First-principles data

When CoFe2Mn3Pt2 [C2/m] is calculated with GGA-PBE, the unit cell volume (16 atoms) is 217.0 Å³.
When WC-type NbN [P-6m2] is calculated with RPBE, the unit cell volume (2 atoms) is 22.24 Å³ and the volume per atom is 11.12 Å³.
We ran r²SCAN+rVV10 on LuTe (lutetium monotelluride) [P63/mmc] and found that its conventional cell volume (4 atoms) is 108.6 Å³.
We ran r²SCAN+U on AlInNi2O5 [P-6m2] and found that its unit cell volume (9 atoms) is 94.23 Å³.
We ran GGA-PBEsol on Ag2GeMgSe2Te2 [C2] and found that its unit cell volume is 448.6 Å³, its number of atoms in the cell is 16 and its volume per atom is 28.04 Å³.
We ran PET-OMat-S (machine-learned potential) on AlAs4In3 [P-43m] and found that its unit-cell volume is 223.7 Å³, its number of formula units Z is 1 and its volume per atom is 27.96 Å³.
When Al4CuNiRu2 [P4mm] is calculated with LDA, the cell volume (Z = 1) is 100.1 Å³.
When Cd2Te3Zn [P3m1] is calculated with MACE-MPA-0 (machine-learned potential), the cell volume V (Z = 1) is 206.4 Å³ and the volume per atom is 34.41 Å³.
We ran GGA-PBEsol on Li3VO4 (lithium orthovanadate) [C2/m] and found that its cell volume is 131.3 Å³, its number of atoms in the cell is 16 and its volume per atom is 8.204 Å³.
When AgH3K [Pm-3m] is calculated with r²SCAN, the conventional cell volume (Z = 1) is 59.25 Å³.
When Au2CuNi3Sn6 [P-31m] is calculated with r²SCAN+rVV10, the unit cell volume (12 atoms) is 224.8 Å³.
We ran r²SCAN on CoH6NiRb [Imma] and found that its cell volume is 310.7 Å³ and its number of formula units Z is 4.
We ran r²SCAN+rVV10 on I3La3Ru [P-31m] and found that its volume of the conventional unit cell is 523.0 Å³ and its number of formula units Z is 2.
We ran r²SCAN+U on CoB2O4 (cobalt metaborate) [C2/c] and found that its unit cell volume (28 atoms) is 220.6 Å³.
We ran PET-MAD-S 1.6 (machine-learned potential) on CdCl8K6 [Fm-3m] and found that its unit cell volume (Z = 4) is 1929 Å³.
When SiTe2 [P21/c] is calculated with rVV10, the conventional cell volume is 405.8 Å³ and the number of formula units Z is 4.
When Ni10SSe3Si2 [Amm2] is calculated with r²SCAN+D3(BJ), the unit cell volume (32 atoms) is 433.1 Å³.
When SeTeZr [C2/m] is calculated with r²SCAN+rVV10, the cell volume (Z = 4) is 344.1 Å³.
When KAmPO4 [Pnma] is calculated with r²SCAN, the volume of the conventional unit cell is 398.7 Å³, the number of formula units Z is 4 and the volume per atom is 14.24 Å³.
When wurtzite zinc selenide [P63mc] is calculated with HSE, the unit cell volume (4 atoms) is 92.80 Å³.
We ran GAM on RuS2 (ruthenium disulfide) [P42/mnm] and found that its volume of the conventional unit cell is 106.0 Å³, its number of atoms in the cell is 6 and its volume per atom is 17.66 Å³.
When GaN5Sc3Y [Imm2] is calculated with HSE, the volume of the conventional unit cell (20 atoms) is 233.0 Å³.
We ran HSE on Ca3OSi [P63/mmc] and found that its conventional cell volume is 419.8 Å³ and its number of atoms in the cell is 20.
We ran r²SCAN on Hf3Pt4Ti [Im-3m] and found that its unit cell volume is 282.7 Å³ and its number of formula units Z is 2.